Simulation summary

| Compound | Space group | Case | Theory | Remark | Result |
|---|---|---|---|---|---|
| LaBi3Te6 | P21/m | interstitial Bi | r²SCAN+rVV10 with HSE06 band edges | - | number of unpaired electrons (q = +3) 0.00; number of unpaired electrons (q = +2) 1; number of unpaired electrons (q = +1) 0.00 |
| CaTe2O5 | #14 | Sb dopant on a Te site (Sb_{Te}), site 4e at 0.35 0.14 0.49 | r²SCAN with HSE06 band edges | - | number of unpaired electrons (q = +1) 0.00; number of unpaired electrons (q = 0) 1; number of unpaired electrons (q = -1) 0.00 |
| Ba2Ho(BO3)2Cl | P21/m | Cl vacancy | r²SCAN with HSE06 band edges | - | number of unpaired electrons (q = +1) 0.00; number of unpaired electrons (q = 0) 1; number of unpaired electrons (q = -1) 0.00 |
| AuAsO4 | C2/c | O vacancy, site 8f at 0.18 0.09 0.78 | r²SCAN with HSE06 band edges | further charges may be stable | number of unpaired electrons (q = 0) 0.00; number of unpaired electrons (q = -1) 1 |
| α-quartz SiO2 | #154 | B dopant on a Si site (B_{Si}) | r²SCAN with HSE06 band edges | further charges may be stable | number of unpaired electrons (q = 0) 1; number of unpaired electrons (q = -1) 0.00 |
| Zn2TaN3 | #36 | native Ta interstitial (Ta_{i}) | r²SCAN with HSE06 band edges | further charges may be stable | number of unpaired electrons (q = +5) 0.00; number of unpaired electrons (q = +4) 1; number of unpaired electrons (q = +3) 0.00; number of unpaired electrons (q = +2) 1; number of unpaired electrons (q = +1) 0.00 |
| SrMoN3 | #1 | missing N atom (v_{N}), site 1a at 0.65 0.38 0.68 | r²SCAN with HSE06 band edges | further charges may be stable | number of unpaired electrons (q = +2) 1; number of unpaired electrons (q = +1) 0.00 |
| Rb2YScTe4 | #10 | antisite Y on the Rb sublattice (Y_{Rb}), site 1e at 0.5 0.5 0 | r²SCAN+rVV10 with HSE06 band edges | - | number of unpaired electrons (q = +2) 0.00; number of unpaired electrons (q = +1) 1; number of unpaired electrons (q = 0) 2 |
| WS2 | #187 | antisite S on the W sublattice (S_{W}), site 2h at 1/3 2/3 0.32 | r²SCAN+rVV10 with HSE06 band edges | further charges may be stable | number of unpaired electrons (q = 0) 0.00; number of unpaired electrons (q = -1) 1; number of unpaired electrons (q = -2) 0.00 |
| In3AlSb4 | #121 | Mn dopant on an In site (Mn_{In}), site 4d at 0 0.5 0.25 | r²SCAN+rVV10 with HSE06 band edges | further charges may be stable | number of unpaired electrons (q = 0) 4; number of unpaired electrons (q = -1) 5 |
| trigonal Se | #152 | As on a lattice site (As_{Se}) | r²SCAN+rVV10 with HSE06 band edges | - | number of unpaired electrons (q = 0) 1; number of unpaired electrons (q = -1) 0.00 |
| KCuS | #62 | Ba dopant on a K site (Ba_{K}) | r²SCAN+rVV10 with HSE06 band edges | - | number of unpaired electrons (q = +1) 0.00; number of unpaired electrons (q = 0) 1 |